Simulation summary

[r²SCAN] tetragonal Mn4SnTi5 in P4/mmm, #123: main component Vzz of the EFG tensor at Sn = -7.90 ×10²¹ V/m², Sn quadrupolar asymmetry parameter ηQ = 0.00
[r²SCAN] tetragonal CoGeTa4 in P4/mcc, #124: main component Vzz of the EFG tensor at Ta = 13.4 ×10²¹ V/m², Ta quadrupolar asymmetry parameter ηQ = 0.51, Ta quadrupolar coupling magnitude = 1025 MHz, highest Ta NQR frequency = 214 MHz, main component Vzz of the EFG tensor at Co = 4.99 ×10²¹ V/m², Co quadrupolar asymmetry parameter ηQ = 0.00
[r²SCAN] rhombohedral Co9HfY2 in R-3m, #166: main component Vzz of the EFG tensor at Y = -1.50 ×10²¹ V/m², Y quadrupolar asymmetry parameter ηQ = 0.00, main component Vzz of the EFG tensor at Hf = 20.8 ×10²¹ V/m², Hf quadrupolar asymmetry parameter ηQ = 0.00, Hf quadrupolar coupling magnitude = 1693 MHz, highest Hf NQR frequency = 363 MHz
[r2SCAN+rVV10] rhombohedral La3N2 in R-3m, #166: main component Vzz of the EFG tensor at N = 0.43 ×10²¹ V/m², N quadrupolar asymmetry parameter ηQ = 0.00, N quadrupolar coupling magnitude = 0.210 MHz, highest N NQR frequency = 0.158 MHz
[r²SCAN] trigonal AgLaO8Se2 in P-3m1, #164: main component Vzz of the EFG tensor at Se = -7.69 ×10²¹ V/m², Se quadrupolar asymmetry parameter ηQ = 0.00
[r2SCAN+rVV10] monoclinic Ba2Cs2Se6U in C2/m, #12: main component Vzz of the EFG tensor at Cs = -6.71 ×10²¹ V/m², Cs quadrupolar asymmetry parameter ηQ = 0.63, Cs quadrupolar coupling magnitude = 0.557 MHz, highest Cs NQR frequency = 0.114 MHz, main component Vzz of the EFG tensor at Ba = 6.11 ×10²¹ V/m², Ba quadrupolar asymmetry parameter ηQ = 0.28
[r²SCAN] orthorhombic Ca6In5Pd in Immm, #71: main component Vzz of the EFG tensor at Pd = 1.41 ×10²¹ V/m², Pd quadrupolar asymmetry parameter ηQ = 0.83, Pd quadrupolar coupling magnitude = 22.4 MHz, highest Pd NQR frequency = 6.10 MHz
[r2SCAN+rVV10] monoclinic La4MgTe7 in Cm, #8: main component Vzz of the EFG tensor at Mg = -0.58 ×10²¹ V/m², Mg quadrupolar asymmetry parameter ηQ = 0.34, Mg quadrupolar coupling magnitude = 2.78 MHz, highest Mg NQR frequency = 0.817 MHz